{"formula": "amorphous Al0.52La0.48O0.734N0.51", "xc": "r²SCAN+rVV10", "remark": "a learned potential made the glass", "density [g/cm³]": 5.047, "Young's modulus [GPa]": 111.439, "mean coordination of the cations": 5.204, "mean bond length [Å]": 2.253, "formation energy [eV/atom]": -2.602}
{"formula": "Ca3BiI3", "sg": "I4132", "xc": "r²SCAN+rVV10", "density [g/cm³]": 4.56, "energy above competing phases [meV/atom]": -13, "cohesive energy [eV/atom]": 3.53}
{"formula": "Ta2MnPt9", "sg": "P4/mmm", "xc": "r2SCAN", "density [g/cm³]": 19.41, "mean distance to the nearest neighbour [Å]": 2.743, "lattice constant a [Å]": 3.964, "lattice constant c [Å]": 11.83, "mean distance from the Ta site to its 12 nearest neighbours [Å]": 2.789}
{"formula": "antiperovskite Sc3AlC", "sg": "Pm-3m", "xc": "r2SCAN", "density [g/cm³]": 3.16, "energy above competing phases [meV/atom]": -145, "cohesive energy [eV/atom]": 5.35, "states at Fermi level [per eV per atom]": 0.09}
{"formula": "amorphous In17Ge40Te43", "xc": "r²SCAN+rVV10", "remark": "a learned potential made the glass", "density [g/cm³]": 5.75}
{"formula": "RuIrO3", "sg": "P21/c", "xc": "r2SCAN", "density [g/cm³]": 10.31, "energy above competing phases [meV/atom]": 77, "cohesive energy [eV/atom]": 5.32, "states at Fermi level [per eV per atom]": 0.44}
{"formula": "amorphous Ge47Se37S16", "xc": "r²SCAN+rVV10", "remark": "a learned potential made the glass", "density [g/cm³]": 4.378, "Young's modulus [GPa]": 29.431, "mean coordination": 2.917, "mean bond length [Å]": 2.429, "formation energy [eV/atom]": -0.153}
{"formula": "In2GaAl3As4Sb2", "sg": "Cm", "xc": "r2SCAN", "density [g/cm³]": 4.778, "mean distance to the nearest neighbour [Å]": 2.545, "lattice constant a [Å]": 15.65, "lattice constant b [Å]": 4.211, "lattice constant c [Å]": 10.12, "β of the conventional cell [°]": 105.9}